Simulation summary

SnSiC2 in P-4m2, +0.8% biaxial strain in the (001) plane by GW (G0W0 from PBE) → calculated band-gap energy 1.7 eV
B₆NiVZr in #51 by r²SCAN → calculated band-gap energy 0.0 eV